crystal  theory  remark  result
Zn(0001) [P6$_3$/mmc]/FeBO$_3$(0001) [R-3c]  r2SCAN+rVV10  this method failed a lab check: work of separation  work of interfacial separation 0.864 J/m2
CaMnO$_3$(010) [Pnma]/LiCl(100) [Fm-3m]  r2SCAN+rVV10  -  work of interfacial separation 1.36 J/m2; minimum interfacial distance 1.96 angstrom; interface dipole Δ 0.279 eV
MoP$_2$(010) [Cmc2$_1$]/Zn$_2$PN$_3$(100) [Cmc2$_1$]  r2SCAN+rVV10  this method failed a lab check: work of separation  work of interfacial separation 0.80 J/m2
P63/mmc La(0001) on I4/mcm CuAl2(110), fit 3  r2SCAN+rVV10  -  work of interfacial separation 2.40 J/m2; minimum interfacial distance 2.89 angstrom; contact potential V$_c$ -1.06 eV
Sn(100) on NaF(001) (rock salt structure)  r2SCAN+rVV10  this method failed a lab check: a work of adhesion's change between two substrates  work of separation (WoS) 0.27 J/m2; work of adhesion (lesser of the work of separation and twice the metal surface energy) 0.27 J/m2; equilibrium wetting angle θ$_{eq}$ 123 deg
Pm-3m TmMg(110) on C2/c Nb2O5(100)  r2SCAN+rVV10  this method failed a lab check: work of separation  work of interfacial separation 4.32 J/m2
ZrRh$_3$(111) [Pm-3m]/ScRh$_3$(111) [Pm-3m]  r2SCAN+rVV10  -  work of interfacial separation 4.90 J/m2; minimum interfacial distance 2.75 angstrom; contact potential V$_c$ 0.216 eV
Pm-3m NiAl(110) on F-43m BeS(110)  r2SCAN+rVV10  this method failed a lab check: work of separation  work of interfacial separation 0.669 J/m2
AlInP$_2$(112) [P-4m2] [zincblende (110)]/SiGe(110) [F-43m], coincidence cell 2  r2SCAN+rVV10  -  work of separation (WoS) 2.47 J/m2; minimum distance across the interface 2.27 angstrom
SrGd$_2$O$_4$(001) [Pnma]/Sr$_2$Nb$_2$O$_7$(010) [Cmc2$_1$]  r2SCAN+rVV10  -  work of interfacial separation 0.806 J/m2; minimum interfacial distance 2.34 angstrom; interface dipole Δ 0.335 eV
Ag(001)/Si-terminated FeSi-structured CoSi(111) stack  r2SCAN+rVV10  -  work of separation (WoS) 2.33 J/m2; work of adhesion (lesser of the work of separation and twice the metal surface energy) 2.33 J/m2; equilibrium wetting angle θ$_{eq}$ 37 deg; interface distance d$_{int}$ 1.43 angstrom
Cr$_2$AlC(0001) [P6$_3$/mmc]/InGaN$_2$(010) [Pmc2$_1$] [wurtzite (10-10)]  r2SCAN+rVV10  this method failed a lab check: work of separation  work of interfacial separation 3.14 J/m2